With HSE, we obtain for orthorhombic magnesium germanium nitride a magnetic moment per atom of 0.0 Bohr magnetons per atom. With r2SCAN+rVV10, we obtain for Al3MgSiN5 (P21) a magnetic moment per atom of 0.0 Bohr magnetons per atom. With r²SCAN, we obtain for Ru2LaB2 (Fddd) a magnetic moment per atom of 0.0 Bohr magnetons per atom. With r2SCAN+U, we obtain for Cs2FeAlO4 (F-43m) a magnetic moment per atom of 0.0 Bohr magnetons per atom. With r²SCAN, we obtain for HfMn4In (F-43m) a magnetic moment per atom of 0.0 Bohr magnetons per atom. Calculations on Zn3CdFr2F12 (R-3m) with r²SCAN yield a magnetic moment per atom of 0.1 Bohr magnetons per atom. Calculations on FeRh4 (I4/m) with r2SCAN+rVV10 (remark: not the ground state) yield a magnetic moment per atom of 0.8 Bohr magnetons per atom. Calculations on Sr2PtCo3 (R-3m) with HSE yield a magnetic moment per atom of 0.9 Bohr magnetons per atom. Calculations on FeTeSe (P2/m) with r²SCAN yield a magnetic moment per atom of 0.0 Bohr magnetons per atom. Calculations on V2NaRb3Cl9 (C2/m) with r2SCAN+U+rVV10 yield a magnetic moment per atom of 0.0 Bohr magnetons per atom. Calculations on InAsSe (C2/m) with r2SCAN+rVV10 yield a magnetic moment per atom of 0.0 Bohr magnetons per atom. Calculations on CuMn10Ge5 (I422) with r²SCAN yield a magnetic moment per atom of 0.0 Bohr magnetons per atom. Calculations on Co3Ti2Mg (P4/mmm) with r²SCAN yield a magnetic moment per atom of 0.2 Bohr magnetons per atom. Calculations on a film with its surfaces parallel to the (001) planes of Zn3Fe4 (about 10 Å thick ({100} on the underlying cubic axes), with Ag for the outermost Zn) with HSE yield a magnetic moment per atom of 1.7 Bohr magnetons per atom. With rev-vdW-DF2, we obtain for MnP-type IrSi (Pnma) a magnetic moment per atom of 0.0 Bohr magnetons per atom. With r2SCAN+rVV10, we obtain for Ca4As2S (I-42d) a magnetic moment per atom of 0.0 Bohr magnetons per atom. With r²SCAN, we obtain for W3Nb2 (I4/mmm) a magnetic moment per atom of 0.0 Bohr magnetons per atom. Calculations on In7Np (Fm-3m) with r²SCAN yield a magnetic moment per atom of 0.0 Bohr magnetons per atom. Calculations on NiRb2I5 (I4mm) with r2SCAN+U+rVV10 yield a magnetic moment per atom of 0.1 Bohr magnetons per atom. With r²SCAN, we obtain for Al2LuLaBa2O8 (P21) a magnetic moment per atom of 0.0 Bohr magnetons per atom. Calculations on In3Rh2Ba4 (C2/m) with r²SCAN yield a magnetic moment per atom of 0.1 Bohr magnetons per atom. With r2SCAN+U, we obtain for Rb3Cu2F7 (I4/mmm) a magnetic moment per atom of 0.0 Bohr magnetons per atom. With r2SCAN+rVV10, we obtain for RbGdCl4 (P2/c) a magnetic moment per atom of 0.0 Bohr magnetons per atom. With r²SCAN, we obtain for Cr9Si7 (P312) a magnetic moment per atom of 0.0 Bohr magnetons per atom.